First-principles data

| Formula | Symmetry | Method | Result |
|---|---|---|---|
| trigonal GdBrCl | #156 | r2SCAN+rVV10 | cell volume (6 atoms) 167.0 Å³ |
| orthorhombic Zr2GaSb | #38 | PET-OMAD-S (machine-learned potential) | unit cell volume (Z = 2) 163.8 Å³; volume per atom 20.48 Å³ |
| MgZn3Se4 | P-4m2 | r²SCAN | conventional cell volume 187.9 Å³; number of atoms in the cell 8; volume per atom 23.49 Å³ |
| La2AgGa3 | Fmmm | r²SCAN | volume of the unit cell 1163 Å³; number of formula units Z 8 |